Crystal & Space group & Functional & Result \\
\hline
magnesium cadmium tin selenide (Mg2CdSnSe4) & Fmmm & SevenNet-l3i5 (machine-learned potential) & cell volume (Z = 8) 1501 Å³ \\
WTc3 intermetallic & P6_3/mmc & r2SCAN meta-GGA & cell volume (Z = 2) 117.4 Å³ \\
cadmium zinc sulfide (Cd2ZnS3) & P6_3mc & DFT (PBEsol) & cell volume 273.0 Å³; number of atoms in the cell 12 \\
Mg5Ga4Al4 intermetallic & I4/m & r2SCAN meta-GGA & cell volume (Z = 2) 486.2 Å³ \\
gallium scandium aluminum nitride (GaScAl2N4) & R-3m & DFT (PBEsol) & cell volume (hexagonal axes) 223.5 Å³; number of atoms in the cell 24 \\
SiTe2 & I4_1/acd & r2SCAN meta-GGA & cell volume (Z = 32) 3465 Å³; volume per atom 36.09 Å³ \\
Ni15PdGe4 & P4/mmm & r2SCAN meta-GGA & cell volume 223.6 Å³; number of atoms in the cell 20 \\
potassium cadmium oxide (K2CdO2) & Pbcn & r2SCAN meta-GGA & cell volume 381.4 Å³; number of atoms in the cell 20 \\